Computed values

We ran r2SCAN meta-GGA on Y2ScAgN in P4/mmm and found that its incompressibility is 95 GPa.
We ran r2SCAN meta-GGA on the (110) surface of Pr3NbO7 in Cmcm (ending in half a plane of O over O and, on the other side, ending in half a plane of O over 3 O) and found that its average surface energy is 0.93 J m⁻² and its tensile surface stress averaged over both faces and all in-plane directions is 1.5 N/m.
When Na2CoGa2O6 in C2/m is calculated with r2SCAN+U, the EFG Vzz (Na) is -1.36 ×10²¹ V/m², the (Vxx − Vyy)/Vzz at the Na site is 0.12, the abs(CQ) for Na is 3.42 MHz, the maximum sodium nuclear quadrupole resonance (NQR) frequency is 1.72 MHz, the EFG Vzz (Co) is 14.5 ×10²¹ V/m² and the (Vxx − Vyy)/Vzz at the Co site is 0.14.
When Ir2Nb3Ti3 in #155 is calculated with r2SCAN meta-GGA, the incompressibility is 208 GPa.
When GaCuTeS in #24 (at 300 K) is calculated with r2SCAN meta-GGA, the lattice thermal conductivity is 5.5 W/m-K, the phonon thermal conductivity of the isotopically pure crystal is 5.6 W/m-K, the polycrystalline lattice thermal conductivity (100 nm grain size) is 2.7 W/m-K, the lattice thermal diffusivity αL is 3.2 mm²/s, the volumetric heat capacity at constant volume is 1.71 MJ/(m³ K) and the heat-capacity-weighted relative anharmonic linewidth (% of phonon frequency) is 2.9.
We ran r2SCAN meta-GGA on SnTi2Sr3O9 in #164 (-3.6% uniaxial strain along [11-20]) and found that its average ε∞ is 4.819 and its orientationally averaged refractive index in the long-wavelength limit is 2.195.
When Ta6Cr5Ru in Immm is calculated with r2SCAN meta-GGA, the average volume per atom is 14.9 A^3/atom.
We ran r2SCAN meta-GGA on ScP3O9 in #9 (at 300 K) and found that its ω at 50% κph accumulation is 55 cm⁻¹.